{"compound": "rhombohedral nickel iron rhodium oxide Ni2FeRhO6", "space_group": "R3", "method": "r²SCAN+U", "convex hull distance ΔE_hull [meV atom⁻¹]": 68, "electronic density of states at the Fermi level N(EF) [per eV per atom]": 0.21, "band-structure Sommerfeld coefficient γ_band [mJ/(mol K²)]": 4.9, "crystal density [g/cm^3]": 6.21}
{"compound": "KMnF3", "space_group": "I4/mcm", "lab value": "KMnF3 (cubic perovskite, Pm-3m): heat capacity = 115.1 J/(mol K) (298 K)", "method": "r²SCAN+U", "Cv(50 K) [J/(mol K)]": 33.0, "Cv(100 K) [J/(mol K)]": 70.5, "Cv(200 K) [J/(mol K)]": 102.0, "Cv(298 K) [J/(mol K)]": 113.0, "Cv(600 K) [J/(mol K)]": 121.5, "Cv(1000 K) [J/(mol K)]": 123.5}